DD-RSH-CAM predicts that Te-site Sn in α-tellurium dioxide (remark: further charges may be stable) has a spectral width of the emission at T = 300 K (h⁺ capture, initial q = -1) of 0.70 eV. r2SCAN with HSE06 band edges gives Ge on the Y site in pyrochlore yttrium pyrogermanate in #227 a spectral width of the emission at T = 300 K (h⁺ capture, initial q = -1) of 0.74 eV.